Computed values

bcc barium metal by r2SCAN+D4 -> unit cell volume (2 atoms) 129.4 Å³
trigonal Al1 B1 Ga4 Sb6 in P3m1 by PET-MAD-S 1.6 (machine-learned potential) -> conventional cell volume (12 atoms) 325.5 Å³, volume per atom 27.12 Å³
tetragonal Ag1 In1 O4 Zn2 in I4̄2m by SevenNet-0+D3(BJ) (machine-learned potential) -> cell volume V (16 atoms) 225.9 Å³
orthorhombic Cd2 Hg2 Se1 Te3 in Pmm2 by DFT-LDA -> conventional cell volume 253.1 Å³, number of atoms in the cell 8
B1 potassium fluoride by r2SCAN+D4 -> volume of the conventional unit cell (8 atoms) 149.1 Å³
CaAlSnGe2 in Cm by r2SCAN meta-GGA -> unit cell volume 240.8 Å³, number of atoms in the cell 10, volume per atom 24.08 Å³
tetragonal Ba3 Co4 Rh4 Sn8 Sr1 in I4mm by PET-OMat-S (machine-learned potential) -> unit-cell volume 905.1 Å³, number of atoms in the cell 40
triclinic Al1 Ba4 Se5 in P1̄ by r2SCAN+rVV10 -> unit cell volume 698.2 Å³, number of formula units Z 2
tetragonal Cr7 Hf1 Mo4 Ta2 V2 in I4̄2m by r2SCAN meta-GGA -> unit-cell volume 450.1 Å³, number of atoms in the cell 32
HfCo2Si in P4/mmm by DFT (PBEsol) -> cell volume V (Z = 1) 49.88 Å³
InSn2 in Fmmm by DFT (PBEsol) -> unit-cell volume 313.2 Å³, number of atoms in the cell 12
monoclinic Hg2 Se3 Te2 Zn3 in Cm by vdW-DF2 -> cell volume V 627.2 Å³, number of formula units Z 2
Ga2Al2Sb3P in Pm by DFT (PBEsol) -> cell volume 424.6 Å³, number of formula units Z 2
trigonal C1 Ge7 Sn4 in P3m1 by HSE06 hybrid DFT -> cell volume 298.1 Å³, number of formula units Z 1
rhombohedral Al3 In1 O6 in R3 by MACE-MPA-0+D3(BJ) (machine-learned potential) -> volume of the conventional unit cell (hexagonal axes) 285.6 Å³, number of atoms in the cell 30
MgZrNi2 in Fm-3m by HSE06 hybrid DFT -> unit cell volume (Z = 4) 239.3 Å³, volume per atom 14.95 Å³
rhombohedral Al4 C6 Cr3 in R3̄m by DFT (PBE) -> unit cell volume (hexagonal axes) 398.8 Å³, number of atoms in the cell 39
monoclinic barium bismuthate in C2/m by r2SCAN meta-GGA -> conventional cell volume 331.4 Å³, number of formula units Z 4
clausthalite (lead(II) selenide) by LAK -> cell volume V (Z = 4) 250.9 Å³
hexagonal As1 Nb2 P1 in P6̄m2 by PET-MAD-S 1.6 (machine-learned potential) -> unit-cell volume 66.84 Å³, number of formula units Z 1
tetragonal Pb2 S1 in P4/nmm by r2SCAN+rVV10 -> cell volume (Z = 2) 170.3 Å³, volume per atom 28.38 Å³
orthorhombic Pb2 S4 Zr1 in Pbam by r2SCAN meta-GGA -> unit cell volume 356.9 Å³, number of atoms in the cell 14, volume per atom 25.49 Å³
monoclinic C₁₃H₁₈O₂S₅ in C2/c by r2SCAN+rVV10 -> unit cell volume (152 atoms) 1626 Å³, volume per atom 10.70 Å³
BaYPt2Zn2 in P-3m1 by r2SCAN meta-GGA -> unit cell volume (6 atoms) 138.1 Å³, volume per atom 23.01 Å³
tetragonal C1 N1 Zr4 in I4₁md by r2SCAN meta-GGA -> volume of the unit cell 399.8 Å³, number of atoms in the cell 24
monoclinic Au3 Co2 Fe2 Ni5 in Cm by DFT (PBEsol) -> conventional cell volume (Z = 2) 294.8 Å³
rhombohedral MgZrF₆ (magnesium hexafluorozirconate) in R3̄ by r2SCAN meta-GGA -> volume of the conventional unit cell (hexagonal axes, Z = 3) 366.5 Å³
rhombohedral Ba1 Co1 F6 in R3̄m by PET-OMat-S (machine-learned potential) -> conventional cell volume (hexagonal axes) 342.6 Å³, number of atoms in the cell 24, volume per atom 14.28 Å³
monoclinic Pd4 Pt1 Ta1 in P2/m by r2SCAN+rVV10 -> cell volume V (6 atoms) 90.41 Å³
In2NP in P3m1 by DFT (PBEsol) -> volume of the unit cell 241.0 Å³, number of atoms in the cell 12, volume per atom 20.08 Å³
orthorhombic Pt1 Sn1 Zn2 in Cmc2₁ by r2SCAN meta-GGA -> volume of the unit cell 287.8 Å³, number of formula units Z 4, volume per atom 17.99 Å³
BaS2 in Immm by HSE06 hybrid DFT -> cell volume V 182.9 Å³, number of atoms in the cell 6